Calculated properties

r2SCAN shifted to the HSE06 gap predicts that monoclinic RbTl₂ReF₈ [P2/m] has a calculated E_onset − Eg of 0.60 eV, a direct absorption edge (α = 10 μm⁻¹) of 5.85 eV, a linear absorption coefficient (direct transitions, 589 nm) of 0.017 per μm and a η_max of an ideal 0.5 μm thick solar cell (direct transitions only) of 10.7 %.
r2SCAN+rVV10 shifted to the HSE06 gap predicts that monoclinic Rb₂CeAu₂Se₄ [C2/m] has a calculated E_onset − Eg of 0.16 eV, a direct absorption edge (α = 10 μm⁻¹) of 1.68 eV, a linear absorption coefficient (direct transitions, 589 nm) of 15 per μm and a η_max of an ideal 0.5 μm thick solar cell (direct transitions only) of 24.1 %.
r2SCAN+rVV10 shifted to the HSE06 gap predicts that PmLuSe3 [Cmcm] (remark: 4f levels left out) has a calculated E_onset − Eg of 1.06 eV, a direct absorption edge (α = 10 μm⁻¹) of 2.91 eV, a linear absorption coefficient (direct transitions, 589 nm) of 0.47 per μm and a η_max of an ideal 0.5 μm thick solar cell (direct transitions only) of 9.1 %.
r2SCAN+U+rVV10 shifted to the HSE06 gap gives orthorhombic K₅MnCl₈ [Cmmm] a calculated E_onset − Eg of 0.71 eV, a direct absorption edge (α = 10 μm⁻¹) of 3.28 eV, a linear absorption coefficient (direct transitions, 589 nm) of 0.00 per μm and a η_max of an ideal 0.5 μm thick solar cell (direct transitions only) of 5.1 %.
r2SCAN+rVV10 shifted to the HSE06 gap gives monoclinic Na₃Dy₂BiTe₆ [C2/m] (remark: 4f levels left out) a calculated E_onset − Eg of 0.29 eV, a direct absorption edge (α = 10 μm⁻¹) of 2.88 eV, a linear absorption coefficient (direct transitions, 589 nm) of 0.00 per μm and a η_max of an ideal 0.5 μm thick solar cell (direct transitions only) of 6.4 %.
r2SCAN+rVV10 shifted to the HSE06 gap predicts that triclinic C₁₄H₁₀N₄O₃ [P1̄] has a calculated E_onset − Eg of 0.12 eV, a direct absorption edge (α = 10 μm⁻¹) of 2.42 eV, a linear absorption coefficient (direct transitions, 589 nm) of 0.00 per μm and a η_max of an ideal 0.5 μm thick solar cell (direct transitions only) of 14.4 %.
r2SCAN+rVV10 shifted to the HSE06 gap gives Rb2PdTe2 [Immm] a calculated E_onset − Eg of 1.09 eV, a direct absorption edge (α = 10 μm⁻¹) of 2.30 eV, a linear absorption coefficient (direct transitions, 589 nm) of 0.30 per μm and a η_max of an ideal 0.5 μm thick solar cell (direct transitions only) of 8.1 %.
r2SCAN+U+rVV10 shifted to the HSE06 gap gives Rb2NaCrI6 [C2/m] a calculated E_onset − Eg of 0.12 eV, a direct absorption edge (α = 10 μm⁻¹) of 2.39 eV, a linear absorption coefficient (direct transitions, 589 nm) of 0.00 per μm and a η_max of an ideal 0.5 μm thick solar cell (direct transitions only) of 17.9 %.